Calculated properties

Yb2W2C3 (C2/m, monoclinic)
functional: r²SCAN
magnetic moment: 0.72 μB per formula unit

FeIr7 (Fm-3m)
functional: r2SCAN+rVV10
remark: not the ground state
magnetic moment: 4.27 μB per formula unit

Ag3Te2 (P4/nmm, tetragonal)
functional: r²SCAN
magnetic moment: 0.00 μB per formula unit

Cu3TaTe4 (P-43m)
functional: HSE06
magnetic moment: 0.00 μB per formula unit

Mn2Fe3Nb(PO4)6 (R3)
functional: r2SCAN+U
magnetic moment: 5.00 μB per formula unit

Co4SiGe (P4/mmm, tetragonal)
functional: HSE06
remark: doubtful: the cells may be in different spin or electronic states, so their differences needn't come from the stated change; another spin order may be lower
magnetic moment: 5.43 μB per formula unit

CaSiF6 (calcium hexafluorosilicate) (R-3, rhombohedral)
functional: PBE
magnetic moment: 0.00 μB per formula unit

Hf6NiSb2 (P-62m, hexagonal)
functional: r²SCAN
magnetic moment: 0.00 μB per formula unit

GaAlSe3 (Cmc2_1, orthorhombic)
functional: r2SCAN+rVV10
magnetic moment: 0.00 μB per formula unit

Mn3GaC (Pm-3m, cubic)
functional: r²SCAN
magnetic moment: 0.00 μB per formula unit

CaDyV2O6 (P-1)
functional: r2SCAN+U
remark: 4f moments left out; the magnetic order is undecided
magnetic moment: 0.00 μB per formula unit

V6Mo3ZnSn2 (Immm)
functional: PBEsol
remark: another spin order may be lower
magnetic moment: 3.53 μB per formula unit